DFT results

We ran PBEsol+DMFT on RuPtAl2 [P4/mmm] (P4/mmm order with 67% unlike pairs) and found that its γ is 1.492 mJ/(mol K²).
When Ni0.5W0.15B0.35 amorphous alloy is calculated with DFT-r2SCAN (remark: a learned potential made the glass), the phonon entropy S_ph (T = 300 K) is 2.81 k_B per atom and the zero-point energy (ZPE) is 56.7 meV/atom.
When Cu3Sn with Ni on 3 of 30 Cu sites is calculated with DFT-r2SCAN, the volume change on formation from the elements is -10.1 %, the heat of formation is -0.0192 eV/atom and the energy relative to competing phases is 0.040 eV/atom.
We ran DFT-r2SCAN on Ag4InMg2 [P1] and found that its E_hull is 78 meV/atom, its cohesive energy of the solid is 2.55 eV atom⁻¹, its total density of states (TDOS) at E_F is 0.29 per eV per atom, its unenhanced Sommerfeld coefficient γ is 4.83 mJ/(mol K²) and its density is 7.21 g/cc.
We ran PBEsol+DMFT on La2NiSb [Pnma] and found that its γ is 9.496 mJ/(mol K²).
We ran PBEsol+DMFT on TaTe8V3 [R-3m] and found that its γ is 77.14 mJ/(mol K²).
When Ba2AgAl3Ge4 [P-4m2] is calculated with DFT-r2SCAN, the E_hull is 67 meV/atom, the cohesive energy of the solid is 3.72 eV atom⁻¹, the total density of states (TDOS) at E_F is 0.20 per eV per atom, the unenhanced Sommerfeld coefficient γ is 4.8 mJ/(mol K²) and the density is 5.49 g/cc.
We ran DFT-r2SCAN on YV6Sn4Ge2 [P6/mmm] and found that its E_hull is 14 meV/atom, its cohesive energy of the solid is 4.44 eV atom⁻¹, its total density of states (TDOS) at E_F is 0.46 per eV per atom, its unenhanced Sommerfeld coefficient γ is 14.0 mJ/(mol K²), its density is 7.36 g/cc and its spin-orbit-corrected formation energy per atom is -0.370 eV atom⁻¹.
When amorphous Hf36Sc26Zr23Al15 oxide is calculated with r²SCAN+rVV10 (remark: a learned potential made the glass), the phonon entropy S_ph (T = 300 K) is 2.20 k_B per atom and the zero-point energy (ZPE) is 71.1 meV/atom.
When Al3HfNi4 [R-3m] is calculated with DFT-r2SCAN, the E_hull is 57 meV/atom, the cohesive energy of the solid is 5.08 eV atom⁻¹, the total density of states (TDOS) at E_F is 0.53 per eV per atom, the unenhanced Sommerfeld coefficient γ is 10.08 mJ/(mol K²), the density is 7.99 g/cc and the spin-orbit-corrected formation energy per atom is -0.609 eV atom⁻¹.
When Sr2NiZn6Ga [R-3m] is calculated with DFT-r2SCAN, the E_hull is 67 meV/atom, the cohesive energy of the solid is 2.24 eV atom⁻¹, the total density of states (TDOS) at E_F is 0.44 per eV per atom, the unenhanced Sommerfeld coefficient γ is 10.5 mJ/(mol K²) and the density is 5.73 g/cc.
We ran DFT-r2SCAN on NbRu3Ta4 [P4/mmm] and found that its E_hull is 8 meV/atom, its cohesive energy of the solid is 7.52 eV atom⁻¹, its total density of states (TDOS) at E_F is 0.52 per eV per atom, its unenhanced Sommerfeld coefficient γ is 9.84 mJ/(mol K²), its density is 14.41 g/cc and its spin-orbit-corrected formation energy per atom is -0.383 eV atom⁻¹.
When MnCo4Al5 [P4/mmm] is calculated with DFT-r2SCAN, the isochoric molar heat capacity at 50 K is 17 J/(mol K), the isochoric molar heat capacity at 100 K is 87 J/(mol K), the isochoric molar heat capacity at 200 K is 181 J/(mol K), the isochoric molar heat capacity at 298 K is 214 J/(mol K), the isochoric molar heat capacity at 600 K is 240 J/(mol K) and the isochoric molar heat capacity at 1000 K is 246 J/(mol K).
We ran r²SCAN, harmonic on marcasite lithium superoxide (LiO2) [Pnnm] and found that its r2SCAN first phonon gap ω_top/ω_bottom (no gap = 1) is 2.18, its vibrational zero-point energy at the r²SCAN level is 72.7 meV/atom, its DFT (r2SCAN) vibrational entropy at T = 298 K is 54.6 J/(mol K) and its volumetric lattice heat capacity C_V/V at 298 K from r2SCAN harmonic phonons is 3.51 MJ/(m³·K).
We ran DFT-r2SCAN on GaS3Sc [Pnma] and found that its S_vib at 50 K is 11.5 J/(mol K), its S_vib at 100 K is 39.0 J/(mol K), its S_vib at 200 K is 94.0 J/(mol K), its S_vib at 298 K is 136.0 J/(mol K), its S_vib at 600 K is 217.5 J/(mol K) and its S_vib at 1000 K is 280.0 J/(mol K).
When BiCo13La6 [I4/mcm] is calculated with DFT-r2SCAN, the E_hull is 19 meV/atom, the cohesive energy of the solid is 4.52 eV atom⁻¹, the total density of states (TDOS) at E_F is 0.70 per eV per atom, the unenhanced Sommerfeld coefficient γ is 33.2 mJ/(mol K²), the density is 7.84 g/cc and the spin-orbit-corrected formation energy per atom is -0.150 eV atom⁻¹.